Computed values

Task: estimate the r²SCAN result for Ca2Pd4Ga3Al in P-4m2, tetragonal.
Answer: magnitude of e²qQ/h at the Al site 4.99 MHz and highest NQR transition frequency for Al 1.50 MHz

Q: What does r2SCAN+rVV10 give for Cs2FeCrS4 in Fddd, orthorhombic?
A: The magnitude of e²qQ/h at the S site is 4.57 MHz and the highest NQR transition frequency for S is 2.56 MHz.